{"compound": "trigonal Al2AsSb", "space_group": "P3m1, no. 156", "method": "PET-OMAD-S+D3(BJ) (machine-learned potential)", "conventional cell volume [Å³]": 200.7, "number of formula units Z": 2, "volume per atom [Å³]": 25.09}
{"compound": "C16H8BrClF3NO", "space_group": "P-1", "method": "r2SCAN+rVV10", "conventional cell volume [Å³]": 699.4, "number of atoms in the cell": 62}
{"compound": "Sc2Cu9Ga", "space_group": "P4/mmm", "method": "r2SCAN", "conventional cell volume [Å³]": 161.6, "number of formula units Z": 1}
{"compound": "orthorhombic BaPdZn2", "space_group": "Cmcm, no. 63", "method": "SevenNet-0 (machine-learned potential)", "remark": "doubtful: it relaxed to a cell whose proportions differ from the given one's by over 8%", "conventional cell volume (Z = 4) [Å³]": 388.2}
{"compound": "trigonal Zn2MnI6", "space_group": "P-31m, no. 162", "method": "r2SCAN+rVV10", "conventional cell volume [Å³]": 291.6, "number of formula units Z": 1}
{"compound": "B2 AlNi", "space_group": "Pm-3m", "method": "PET-OMAD-S (machine-learned potential)", "conventional cell volume (Z = 1) [Å³]": 23.47}
{"compound": "tetragonal PbSn2O6", "space_group": "P4_2/mnm, no. 136", "method": "r2SCAN", "conventional cell volume [Å³]": 228.8, "number of formula units Z": 2}
{"compound": "rhombohedral ScBH", "space_group": "R-3m, no. 166", "method": "r2SCAN", "conventional cell volume (hexagonal axes, Z = 6) [Å³]": 169.6}
{"compound": "cubic Pt6ZnSb", "space_group": "Fm-3m, no. 225", "method": "PBEsol", "conventional cell volume [Å³]": 492.8, "number of formula units Z": 4}
{"compound": "tetragonal V3PdCu", "space_group": "I4mm, no. 107", "method": "PBEsol", "conventional cell volume (Z = 2) [Å³]": 129.4}
{"compound": "tetragonal NbPd12Zn3", "space_group": "P4/mmm, no. 123", "method": "r2SCAN", "conventional cell volume (Z = 1) [Å³]": 235.8, "volume per atom [Å³]": 14.74}
{"compound": "trigonal IrPt2", "space_group": "P-3m1, no. 164", "method": "optB88-vdW", "conventional cell volume [Å³]": 46.16, "number of formula units Z": 1}
{"compound": "tetragonal MnFePtPd", "space_group": "P4mm, no. 99", "method": "PBEsol", "remark": "not the ground state", "conventional cell volume [Å³]": 55.46, "number of formula units Z": 1, "volume per atom [Å³]": 13.86}
{"compound": "trigonal CaMg3Al8", "space_group": "P3m1, no. 156", "method": "r2SCAN", "conventional cell volume [Å³]": 229.0, "number of formula units Z": 1}
{"compound": "trigonal CaAu2AgZn2", "space_group": "P-3m1, no. 164", "method": "r2SCAN", "conventional cell volume (Z = 1) [Å³]": 114.3, "volume per atom [Å³]": 19.04}
{"compound": "tetragonal CuMnS2", "space_group": "P-4m2, no. 115", "method": "r2SCAN", "conventional cell volume [Å³]": 75.72, "number of atoms in the cell": 4, "volume per atom [Å³]": 18.93}
{"compound": "2H-WSe2", "method": "CHGNet 0.3.0+D3(BJ) (machine-learned potential)", "conventional cell volume (6 atoms) [Å³]": 120.3}
{"compound": "rhombohedral La2Rh3Al", "space_group": "R-3m, no. 166", "method": "PBEsol", "conventional cell volume (hexagonal axes, 18 atoms) [Å³]": 334.1}
{"compound": "tetragonal SrMoCO2", "space_group": "P4/mmm, no. 123", "method": "r2SCAN", "conventional cell volume (5 atoms) [Å³]": 64.83, "volume per atom [Å³]": 12.97}
{"compound": "cubic LiNbNiZn", "space_group": "F-43m, no. 216", "method": "PBE", "conventional cell volume (Z = 4) [Å³]": 211.2}
{"compound": "rhombohedral CdZn2InTe4", "space_group": "R3m, no. 160", "method": "r2SCAN+rVV10", "conventional cell volume (hexagonal axes) [Å³]": 1452, "number of formula units Z": 6}
{"compound": "monoclinic C7H8As2O2", "space_group": "Cc, no. 9", "method": "HSE06+D3", "conventional cell volume (76 atoms) [Å³]": 831.8, "volume per atom [Å³]": 10.94}
{"compound": "triclinic MnF4", "space_group": "P-1, no. 2", "method": "r2SCAN+U", "conventional cell volume (Z = 3) [Å³]": 180.2, "volume per atom [Å³]": 12.01}
{"compound": "cubic Zr3Sb", "space_group": "Pm-3n, no. 223", "method": "r2SCAN+rVV10", "conventional cell volume [Å³]": 174.9, "number of atoms in the cell": 8}
{"compound": "2H-TaS2", "space_group": "P63/mmc", "method": "vdW-DF3-opt2", "conventional cell volume (6 atoms) [Å³]": 113.6}
{"compound": "orthorhombic TiW", "space_group": "Cmmm, no. 65", "method": "r2SCAN", "conventional cell volume [Å³]": 320.8, "number of formula units Z": 10, "volume per atom [Å³]": 16.04}
{"compound": "monoclinic NbNO", "space_group": "C2/m, no. 12", "method": "SevenNet-l3i5+D3(BJ) (machine-learned potential)", "conventional cell volume [Å³]": 332.7, "number of formula units Z": 8}
{"compound": "rhombohedral NaLi2Pd3", "space_group": "R3m, no. 160", "method": "r2SCAN", "conventional cell volume (hexagonal axes) [Å³]": 297.5, "number of atoms in the cell": 18}
{"compound": "orthorhombic La2Co3Cu3", "space_group": "Pmmm, no. 47", "method": "PET-OMat-S (machine-learned potential)", "conventional cell volume (8 atoms) [Å³]": 127.8, "volume per atom [Å³]": 15.98}
{"compound": "orthorhombic Ba3Al7", "space_group": "Cmcm, no. 63", "method": "r2SCAN", "conventional cell volume [Å³]": 1181, "number of formula units Z": 4}
{"compound": "monoclinic PbCd4Se5", "space_group": "C2/m, no. 12", "method": "r2SCAN", "conventional cell volume [Å³]": 482.7, "number of atoms in the cell": 20, "volume per atom [Å³]": 24.13}
{"compound": "hexagonal Li3N", "space_group": "P6/mmm, no. 191", "method": "PBEsol", "conventional cell volume (Z = 1) [Å³]": 43.42}